DFT results

ScTiZn (space group P4/nmm, tetragonal)
functional: HISS
volume of the conventional unit cell (Z = 2): 109.6 Å³
volume per atom: 18.27 Å³

KTlS₂ (space group I4/mcm, tetragonal)
functional: MS-B86bl
volume of the conventional unit cell (16 atoms): 459.2 Å³

Ca3Sc2Si3O12 (space group Ia-3d)
functional: r2SCAN
volume of the conventional unit cell: 1835 Å³
number of atoms in the cell: 160
volume per atom: 11.47 Å³

Ag₃WO₃F₃ (space group R3, rhombohedral)
functional: BLYP
volume of the conventional unit cell (hexagonal axes): 475.7 Å³
number of atoms in the cell: 30

CuNiO₂ (space group C2/m, monoclinic)
functional: N12
volume of the conventional unit cell (Z = 2): 73.81 Å³
volume per atom: 9.226 Å³

C₅H₈Te₃ (space group C2/c, monoclinic)
functional: HSE06+D3
volume of the conventional unit cell (Z = 4): 1008 Å³
volume per atom: 15.75 Å³

c-BAs
functional: LDA
volume of the conventional unit cell (8 atoms): 106.3 Å³

SrPtH4 (space group Immm)
functional: HISS
volume of the conventional unit cell (12 atoms): 148.1 Å³

Hf₈HgZn₂C₆Bi (space group P2₁/m, monoclinic)
functional: r2SCAN
volume of the conventional unit cell: 557.6 Å³
number of atoms in the cell: 36

Li₂O (space group P4₂/mnm, tetragonal)
functional: PBEsol
volume of the conventional unit cell (6 atoms): 56.21 Å³
volume per atom: 9.368 Å³

Ge₅Si₇ (space group Cm, monoclinic)
functional: PBEsol
volume of the conventional unit cell: 504.8 Å³
number of formula units Z: 2
volume per atom: 21.03 Å³

Y₂CBr₂ (space group P3m1, trigonal)
functional: r2SCAN+rVV10
volume of the conventional unit cell: 354.6 Å³
number of atoms in the cell: 15
volume per atom: 23.64 Å³

ZrSnSe4 (space group Cmmm)
functional: LDA
volume of the conventional unit cell (Z = 2): 313.8 Å³
volume per atom: 26.15 Å³

Hf3Ti2Se7Te3 (space group P3m1)
functional: r2SCAN+rVV10
volume of the conventional unit cell (15 atoms): 385.3 Å³

Zn2SnPbAs2Sb2 (space group C2)
functional: PET-OMAD-S (machine-learned potential)
volume of the conventional unit cell: 456.4 Å³
number of formula units Z: 2

Na2NbPO6 (space group R32)
functional: MACE-MPA-0+D3(BJ) (machine-learned potential)
volume of the conventional unit cell (hexagonal axes, 30 atoms): 424.3 Å³
volume per atom: 14.14 Å³